DFT results

KVSe2 [P63/mmc] was studied in MACE-MPA-0+D3(BJ) (machine-learned potential), where its cell volume (8 atoms) equals 175.4 Å³. Within r²SCAN, KNaSr4Ti4Ta2N12 [#129] is found to have a unit cell volume of 720.5 Å³, a number of atoms in the cell of 48 and a volume per atom of 15.01 Å³. Within r²SCAN, BiPt2Te3 [P-3m1] is found to have a unit cell volume (12 atoms) of 312.5 Å³ and a volume per atom of 26.04 Å³. Within r²SCAN, BaPd3In [#74] is found to have a unit cell volume of 475.8 Å³ and a number of formula units Z of 4. Within MACE-MPA-0 (machine-learned potential), Sn2GeSi3N8 [Pm] is found to have a cell volume V (14 atoms) of 178.9 Å³ and a volume per atom of 12.78 Å³. Within PBE0, kesterite CZTS is found to have a conventional cell volume (Z = 2) of 322.6 Å³. GeCSn6 [#8] was studied in GGA-PBEsol, where its unit cell volume equals 442.2 Å³, its number of atoms in the cell equals 16 and its volume per atom equals 27.64 Å³. Within r2SCAN+rVV10, Mg4Se3S [#65] is found to have a volume of the unit cell of 312.0 Å³, a number of formula units Z of 2 and a volume per atom of 19.50 Å³.